Simulation summary

According to DFT-r2SCAN, hexagonal lead fluorobromide (PbBrF) (P-6m2) has a total spin moment per formula unit of 0.00 μB.
According to DFT-r2SCAN, In2CrN3 (C2/m) has a total spin moment per formula unit of 0.00 μB.
According to DFT-r2SCAN, cubic MnSb3 (Im-3) has a total spin moment per formula unit of 2.0 μB.
At the rev-vdW-DF2 level, SbTe2 (P-3m1) shows a total spin moment per formula unit of 0.00 μB.
At the DFT-PBE level, trigonal MgB2C2 (P-3m1) shows a total spin moment per formula unit of 0.00 μB.
At the MS1 level, tetragonal MoVF6 (P4/mmm) (remark: other calculations of this phase find no net moment) shows a total spin moment per formula unit of 5.00 μB.
According to PBEsol+SOC, hexagonal Pt5Pr (P6/mmm) (remark: other calculations of this phase find no net moment) has a total spin moment per formula unit of 1.82 μB.
At the DFT-r2SCAN level, K2Pt3TiI6Cl6 (C2/m) shows a total spin moment per formula unit of 0.00 μB.
According to DFT-r2SCAN, orthorhombic CoSmGe2 (Cmcm) (remark: 4f moments left out) has a total spin moment per formula unit of 0.00 μB.
According to r2SCAN+rVV10, orthorhombic germanium selenide has a total spin moment per formula unit of 0.00 μB.
According to DFT-r2SCAN, Cu3Au-type Ir3Pa has a total spin moment per formula unit of 0.00 μB.
At the DFT-HSE06 level, TaMnAu6 (C2/m) (remark: another spin order may be lower) shows a total spin moment per formula unit of 4.72 μB.
At the DFT-r2SCAN level, monoclinic MoNa8K7C16 (Pm) shows a total spin moment per formula unit of 5.00 μB.
According to vdW-DF-cx, monoclinic titanium trisulfide (TiS3) (P2_1/m) has a total spin moment per formula unit of 0.00 μB.
According to r2SCAN+U, cubic V3Tl5O12 (Ia-3d) has a total spin moment per formula unit of 0.00 μB.
At the r2SCAN+rVV10 level, orthorhombic Bi3Cu (Cmce) shows a total spin moment per formula unit of 0.00 μB.